## YLa4N4 in #12
r²SCAN results
shear modulus: 55.0 GPa
modulus of elasticity in tension: 134 GPa
Poisson coefficient: 0.22
crystal density: 6.56 g/cc
bulk modulus −V(∂P/∂V): 78.2 GPa
universal elastic anisotropy index: 0.05

## YNiPd2Ga4 in R-3m
r²SCAN results
shear modulus: 35.0 GPa
modulus of elasticity in tension: 95.4 GPa
Poisson coefficient: 0.36
crystal density: 8.12 g/cc
bulk modulus −V(∂P/∂V): 112 GPa
universal elastic anisotropy index: 3.4

## Ca2Na2N in #164
r²SCAN+rVV10 results
shear modulus: 9 GPa
modulus of elasticity in tension: 24 GPa

## AlCoFe6 in #160
r²SCAN results
shear modulus: 84 GPa
modulus of elasticity in tension: 216 GPa

## Ti4Mn3LaO12 in #204
r²SCAN+U results
shear modulus: 103 GPa
modulus of elasticity in tension: 265 GPa
Poisson coefficient: 0.29
crystal density: 5.22 g/cc
bulk modulus −V(∂P/∂V): 208 GPa
universal elastic anisotropy index: 0.06

## MoSnBiO6 in #102
r²SCAN+U results
shear modulus: 69.1 GPa
modulus of elasticity in tension: 183 GPa
Poisson coefficient: 0.32
crystal density: 7.26 g/cc
bulk modulus −V(∂P/∂V): 173 GPa
universal elastic anisotropy index: 1.7

## CrFeCoO4 in #74
r²SCAN+U results
shear modulus: 74.9 GPa
modulus of elasticity in tension: 200 GPa
Poisson coefficient: 0.33
crystal density: 5.26 g/cc
bulk modulus −V(∂P/∂V): 200 GPa
universal elastic anisotropy index: 0.20

## clinopyroxene NiCaGe2O6
r²SCAN results
shear modulus: 55 GPa
modulus of elasticity in tension: 142 GPa

## BiAgCa in #194
r²SCAN results
shear modulus: 21 GPa
modulus of elasticity in tension: 54 GPa

## Ho3CBi in #221
r²SCAN+rVV10 results
shear modulus: 59 GPa
modulus of elasticity in tension: 145 GPa

## Co3Y2Si5 in #15
r²SCAN results
shear modulus: 93.6 GPa
modulus of elasticity in tension: 232 GPa
Poisson coefficient: 0.24
crystal density: 5.62 g/cc
bulk modulus −V(∂P/∂V): 147 GPa
universal elastic anisotropy index: 0.14

## Cu5Ge in C2/m
r²SCAN results
shear modulus: 44.9 GPa
modulus of elasticity in tension: 123 GPa
Poisson coefficient: 0.36
crystal density: 8.98 g/cc
bulk modulus −V(∂P/∂V): 151 GPa
universal elastic anisotropy index: 2.6

## In3Pt4PdSr2 in #115
r²SCAN results
shear modulus: 24.0 GPa
modulus of elasticity in tension: 66.4 GPa
Poisson coefficient: 0.38
crystal density: 10.7 g/cc
bulk modulus −V(∂P/∂V): 93.8 GPa
universal elastic anisotropy index: 0.32

## yttrium aluminum garnet (Al5Y3O12)
r²SCAN results
shear modulus: 113 GPa
modulus of elasticity in tension: 283 GPa
Poisson coefficient: 0.25
crystal density: 4.55 g/cc
bulk modulus −V(∂P/∂V): 187 GPa
universal elastic anisotropy index: 0.00
experiment: shear modulus = 112 GPa (garnet, single crystal, average from measured elastic constants, Brillouin scattering), Young's modulus = 300 GPa (ceramic), Poisson's ratio = 0.25 (garnet, single crystal, laser rod material), density = 4.57 g/cm³ (garnet, single crystal), bulk modulus = 178.2 GPa (ceramic)

## langasite-type TaGa3Ba3Si2O14
r²SCAN results
shear modulus: 49 GPa
modulus of elasticity in tension: 126 GPa

## Pd3Ge2 in #63
r²SCAN+rVV10 results
shear modulus: 50 GPa
modulus of elasticity in tension: 136 GPa

## NiThSi in #109
r²SCAN results
shear modulus: 42 GPa
modulus of elasticity in tension: 113 GPa

## BaRh2SnP in I4mm
r²SCAN results
shear modulus: 40.9 GPa
modulus of elasticity in tension: 103 GPa
Poisson coefficient: 0.26
crystal density: 7.22 g/cc
bulk modulus −V(∂P/∂V): 68.2 GPa
universal elastic anisotropy index: 0.80

## BiInRbCs2As in #46
r²SCAN+rVV10 results
shear modulus: 7 GPa
modulus of elasticity in tension: 17 GPa

## MnVHf in #74
r²SCAN results
shear modulus: 71.3 GPa
modulus of elasticity in tension: 177 GPa
Poisson coefficient: 0.24
crystal density: 9.84 g/cc
bulk modulus −V(∂P/∂V): 114 GPa
universal elastic anisotropy index: 0.20

## PtNiCoFe in #47
r²SCAN results
shear modulus: 98.1 GPa
modulus of elasticity in tension: 255 GPa
Poisson coefficient: 0.30
crystal density: 12.4 g/cc
bulk modulus −V(∂P/∂V): 212 GPa
universal elastic anisotropy index: 1.4

## BiPd6Fe in #225
r²SCAN results
shear modulus: 57 GPa
modulus of elasticity in tension: 153 GPa

## Ga3Ru2Sr2 in #12
r²SCAN results
shear modulus: 34.0 GPa
modulus of elasticity in tension: 88.4 GPa
Poisson coefficient: 0.30
crystal density: 6.46 g/cc
bulk modulus −V(∂P/∂V): 70.0 GPa
universal elastic anisotropy index: 2.2

## IrRh2Mn in #123
r²SCAN results
shear modulus: 130 GPa
modulus of elasticity in tension: 332 GPa
Poisson coefficient: 0.27
crystal density: 13.7 g/cc
bulk modulus −V(∂P/∂V): 246 GPa
universal elastic anisotropy index: 0.64

## IrNi8 in #139
r²SCAN results
shear modulus: 111 GPa
modulus of elasticity in tension: 287 GPa

## Co5V4As5 in #82
r²SCAN results
shear modulus: 86.7 GPa
modulus of elasticity in tension: 223 GPa
Poisson coefficient: 0.29
crystal density: 7.24 g/cc
bulk modulus −V(∂P/∂V): 176 GPa
universal elastic anisotropy index: 0.07

## SnTi3O8 in #3
r²SCAN results
shear modulus: 92 GPa
modulus of elasticity in tension: 242 GPa

## ZnCdGe2P4 in #82
r²SCAN results
shear modulus: 46 GPa
modulus of elasticity in tension: 115 GPa

## CuAc2O4 in #139
r²SCAN results
shear modulus: 64 GPa
modulus of elasticity in tension: 166 GPa

## chalcopyrite BeSiAs2
r²SCAN results
shear modulus: 63.9 GPa
modulus of elasticity in tension: 153 GPa
Poisson coefficient: 0.20
crystal density: 4.10 g/cc
bulk modulus −V(∂P/∂V): 83.8 GPa
universal elastic anisotropy index: 0.29

## Sc2Pd3Ga in P-3m1
r²SCAN results
shear modulus: 15 GPa
modulus of elasticity in tension: 43 GPa

## Ga2MgTe4 in #82
r²SCAN+rVV10 results
shear modulus: 17 GPa
modulus of elasticity in tension: 44 GPa